First-principles data

| compound | symmetry | theory | result |
|---|---|---|---|
| GaAlP2 | Ima2 | DFT (PBEsol) | cell volume 649.6 Å³; number of formula units Z 8 |
| Nb3RuN4 | P-3m1 | DFT (PBEsol) | cell volume V (Z = 1) 83.14 Å³; volume per atom 10.39 Å³ |